Computed values

Crystal; Symmetry; Case; Functional; Remark; Result; experiment
AlGaTe3; Cc, #9; -; HSE06; -; calculated smallest direct gap 1.442 eV; -
Sc3S2; R-3m, #166; (0001)-oriented surface, Sc termination above S, Sc and S; r2SCAN; -; mean tensile surface stress (τ_11 + τ_22)/2 0.5 N/m; -
BaAl2Ti2O8; P-3; -; r2SCAN; -; "electron polaron level below the CBM 2.38 eV; self-trapping energy of the electron polaron 1.12 eV"; -
CrCo2Sn; Fm-3m, #225; on the lattice of CrRh2Sn; vdW-DF-cx; -; magnetic moment per atom 1.02 μB per atom; -
CsMgF3; P6_3/mmc, #194; -; HSE06; -; "calculated minimum vertical gap between the valence and conduction bands 8.74 eV; density ρ 3.87 g cm⁻³; E_compound − E_competing phases 14 meV/atom"; -
Al; Fm-3m; -; r2SCAN; -; bulk modulus K 93 GPa; bulk modulus 75 GPa (293 K)
NiTh5Se4; I4/m; -; r²SCAN+rVV10; -; "plasma energy 2.56 eV; Fermi-surface rms average of v_F 3.28 ×10⁵ m/s; product of electrical resistivity ρ and carrier mean free path λ 27.4 ×10⁻¹⁶ Ω m²; smallest principal plasma frequency 2.16 eV; highest plasma frequency ω_p in any direction 3.22 eV; resistivity scaling figure of merit ρλ for the best axis 19.4 ×10⁻¹⁶ Ω m²"; -
Fe3Co; Cmcm, #63; (010)-oriented surface, Fe3Co termination above Fe3Co; r2SCAN; -; mean tensile surface stress (τ_11 + τ_22)/2 2.1 N/m; -
Sc5TiIn2; Amm2, #38; -; r2SCAN; -; "5p-projected electron count per In site in the occupied bands 2.9; barycentre of the filled part of the In 5p band referenced to the Fermi energy -2.03 eV"; -
Ag2VI3O11; Pbca, #61; -; r2SCAN; -; "unit-cell edge length a 7.107 Å; b lattice parameter 35.039 Å; c-axis lattice parameter 7.841 Å"; -
Sn2SeS; P2_1/m, #11; at 300 K; r²SCAN+rVV10; -; "κ_L along a in a single 100 nm grain 1.0 W/m-K; lattice thermal conductivity along the b axis within a single 100 nm grain 2.4 W/m-K; κ_L along c in a single 100 nm grain 0.67 W/m-K"; -
BaNi2In2; C2/m, #12; -; r2SCAN; -; "ε_2 at 3 eV excluding the intraband (Drude) term 8.7; ε_2 at 5 eV excluding the intraband (Drude) term 6.1"; -
SrAmVO4; I4mm, #107; -; r²SCAN+U; -; "6d-projected electron count per Am site in the occupied bands 1.1; barycentre of the filled part of the Am 6d band referenced to the Fermi energy -4.58 eV; 5f-projected electron count per Am site in the occupied bands 6.5; barycentre of the filled part of the Am 5f band referenced to the Fermi energy -0.62 eV; 3d-projected electron count per V site in the occupied bands 3.1; barycentre of the filled part of the V 3d band referenced to the Fermi energy -3.52 eV"; -
Sr2As2S5; Pca2_1, #29; -; HSE06; -; "calculated minimum vertical gap between the valence and conduction bands 2.02 eV; bandgap calculated with spin–orbit coupling (SOC) 2.01 eV"; -
Ti3ZnIn2; P4/mmm, #123; -; r2SCAN; -; "plasma energy 3.70 eV; Fermi-surface rms average of v_F 4.62 ×10⁵ m/s; product of electrical resistivity ρ and carrier mean free path λ 17.7 ×10⁻¹⁶ Ω m²; smallest principal plasma frequency 1.66 eV; highest plasma frequency ω_p in any direction 4.38 eV; resistivity scaling figure of merit ρλ for the best axis 12.6 ×10⁻¹⁶ Ω m²"; -
LaAsTe; P4/nmm, #129; -; r²SCAN+rVV10; -; Fermi-level density of states g(E_F) in the presence of SOC 0.29 per eV per atom; -
MnGeO; Imm2, #44; -; r2SCAN; -; "2p-projected electron count per O site in the occupied bands 5.1; barycentre of the filled part of the O 2p band referenced to the Fermi energy -5.44 eV"; -
PbCrF6; R-3, #148; -; PBEsol+DMFT; -; "largest long-lived d-shell local moment in the paramagnetic state 1.977 μ_B; instantaneous d-shell moment (maximum over sites) 2.221 μ_B"; -
amorphous Si3N4; -; Se on Si's site, mean over sites; HSE06; "this method missed its lab check in oxides; a learned potential made the glass"; "vertical charge transition level above the VBM, charge +1 to 0 1.59 eV; vertical charge transition level below the CBM, charge +1 to 0 2.72 eV; vertical charge transition level above the VBM, charge -1 to 0 0.77 eV; vertical charge transition level below the CBM, charge -1 to 0 3.44 eV"; -
tetragonal niobium arsenide (001) on top of cubic iridium(100); -; -; r²SCAN+rVV10; -; shortest interfacial contact distance 2.45 Å; -
orthorhombic FeSi2; -; C_Si, site 16g at 0.13 0.04 0.73, in the growth that favours it most; r²SCAN with HSE06 band edges; -; "formation energy at the VBM for charge state +2 3.20 eV; formation energy at the VBM for charge state +1 2.95 eV; formation energy at the VBM for charge state 0 3.34 eV"; -
Hf2ZrNiPd3As4; Pm; holes; HSE06 with spin–orbit coupling; -; "Seebeck coefficient (1e+18 cm⁻³ doping, 600 K) 1 μV/K; Seebeck coefficient (1e+19 cm⁻³ doping, 600 K) 2 μV/K; Seebeck coefficient (1e+20 cm⁻³ doping, 600 K) 9 μV/K; Seebeck coefficient (1e+21 cm⁻³ doping, 600 K) 39 μV/K"; -
Fr2TlCeF6; Fm-3m, #225; -; r²SCAN+U; -; electron effective mass m* 3.10 m0; -
K2MgB4N4H20; I41/a; electrons; r²SCAN with spin–orbit coupling; -; "Seebeck coefficient (1e+18 cm⁻³ doping, 900 K) -637 μV/K; Seebeck coefficient (1e+19 cm⁻³ doping, 900 K) -439 μV/K; Seebeck coefficient (1e+20 cm⁻³ doping, 900 K) -244 μV/K; Seebeck coefficient (1e+21 cm⁻³ doping, 900 K) -63 μV/K"; -
Hf2TeS6; C2/m, #12; Va_S, site 4i at 0.49 0 0.74; r²SCAN+rVV10 with HSE06 band edges; -; "number of unpaired spins in charge state +2 0.00; number of unpaired spins in charge state 0 0.00; number of unpaired spins in charge state -1 1; number of unpaired spins in charge state -2 0.00"; -
MgZn5S6; C222, #21; -; PBEsol; -; average volume per atom 19.8 Å^3/atom; -
Ta3Cr2Mo4; P-3m1, #164; +2.25% uniaxial strain along [1-100], other dimensions held; optB88-vdW; -; DOS near E_F (about ±0.2 eV) 0.629 states/eV per atom; -
Y4MgCr3O12; P-1, #2; -; r²SCAN+U; -; "energy above the convex hull 5 meV/atom; density ρ 5.51 g cm⁻³"; -
SnSb4Te7; P-3m1, #164; -; r²SCAN+rVV10 shifted to the HSE06 gap; -; "n_⊥c (λ = 589 nm) 4.21; index of refraction along c at a wavelength of 589 nm 5.30"; -
Cu3AgCd2Si2S4Te4; C2; -; MACE-MPA-0 (machine-learned potential); -; ΔH_f -0.31 eV per atom; -
Ni7Al; I4/mmm, #139; +0.75% biaxial strain in the (100) plane; PBEsol; without LO-TO splitting; highest phonon wavenumber at q = 0 (without LO–TO splitting) 343 cm-1; -
Sc2Pt5Zn; Pbam, #55; (100)-oriented surface, 11.1 Å film; HSE06; -; calculated band gap E_g 0.00 eV; -